Task: estimate the r²SCAN result for Ni₃RhSi₂ in Pmc2₁.
Answer: conventional cell volume (12 atoms) 137.7 Å³

Task: estimate the r2SCANh result for spinel titanium disulfide.
Answer: conventional cell volume (48 atoms) 941.7 Å³

Task: estimate the optB88-vdW result for Ge₇Si₃ in Cm.
Answer: conventional cell volume 457.9 Å³ and number of formula units Z 2

Q: What does r2SCAN+rVV10 give for P₂Ru₂Se in P2₁/c?
A: The conventional cell volume is 612.4 Å³, the number of atoms in the cell is 40 and the volume per atom is 15.31 Å³.